With PET-MAD-S 1.6+D3(BJ) (machine-learned potential), we obtain for SrBiS$_{2}$F (space group P4/nmm) a volume of the unit cell (Z = 2) of 225.9 Å³.

With LDA, we obtain for Ge$_{3}$Si$_{3}$N$_{8}$ (space group P$\bar{6}$) a volume of the unit cell of 154.4 Å³ and a number of formula units Z of 1.

Calculations on SrScIr4 (space group F-43m) with PBEsol+U yield a volume of the unit cell (Z = 4) of 420.0 Å³ and a volume per atom of 17.50 Å³.

With r²SCAN, we obtain for Al$_{3}$NbO$_{6}$ (space group C2/m) a volume of the unit cell (40 atoms) of 399.6 Å³ and a volume per atom of 9.990 Å³.

With r2SCAN+D3(BJ), we obtain for C$_{2}$H$_{8}$FN$_{4}$O$_{4}$P (space group Cc) a volume of the unit cell (80 atoms) of 726.3 Å³.

With LDA, we obtain for Hg$_{3}$Zn$_{4}$Se$_{7}$ (space group I$\bar{4}$m2) a volume of the unit cell (Z = 2) of 674.7 Å³.

With PBEsol, we obtain for Na$_{4}$LiInO$_{4}$ (space group C2) a volume of the unit cell of 288.7 Å³ and a number of atoms in the cell of 20.

Calculations on Cd2MnPN4 (space group Fmm2) with PBEsol yield a volume of the unit cell of 391.4 Å³, a number of formula units Z of 4 and a volume per atom of 12.23 Å³.